Calculations on Mg3Si4(BF4)6F16 (space group P-3) (gap: G0W0, wavelength: 150, thickness: 500) with r²SCAN with independent particles and G0W0's gap, at 150 nm yield a refractive index at 150 nm (for photon energies below the direct gap) of 1.30 and a double refraction at 150 nm (if that is longer than the direct-gap wavelength) of 0.002.